hybrid DFT (HSE06) gives the (Sc(Si) + O(i)) complex in 4H-carborundum a total magnetization for charge state q = 0 of 1 μB, a total magnetization for charge state q = -1 of 0 μB and a total magnetization for charge state q = -3 of 0 μB.
hybrid DFT (HSE06) predicts that the (Mg(Hf) + W(Hf)) complex in HfZrO4 (hafnium zirconate) (space group Pc) (long-range-ordered alloy) (remark: the host may rearrange around Mg_Hf–W_Hf(+2)) has a total magnetization for charge state q = +2 of 0 μB.
hybrid DFT (HSE06) predicts that the (F(O) + N(O)) complex in baddeleyite (zirconium(IV) oxide) (remark: F_O–N_O(+6) may not be converged) has a total magnetization for charge state q = +6 of 0 μB.
hybrid DFT (HSE06) predicts that the (O(S) + O(S)) complex in 2H-tungsten(IV) sulfide has a total magnetization for charge state q = 0 of 0 μB.